DFT results

Formula, Symmetry, Functional, Result
InGaN2, P3m1, GGA-PBE, volume of the unit cell 56.03 Å³; number of formula units Z 1
IrAl2, P4/mmm, GGA-PBEsol, unit cell volume (Z = 1) 50.70 Å³; volume per atom 16.90 Å³